DFT results

Y₃RuGe₃ (C2/m) | DFT (r2SCAN) | 450 nm reflectance: 45 % | 550 nm reflectance: 42 % | 633 nm reflectance: 40 % | 650 nm reflectance: 40 %